DFT results

La1 Pd1 Te1 (P-6m2, no. 187); DFT (LDA); density of electronic states g(E) within roughly 0.2 eV on either side of the Fermi level: 0.843 states/eV per atom; average v_F: 3.133 10⁵ m/s
Re2 S6 W1 (P-6m2, no. 187); DFT (LDA); density of electronic states g(E) within roughly 0.2 eV on either side of the Fermi level: 0.603 states/eV per atom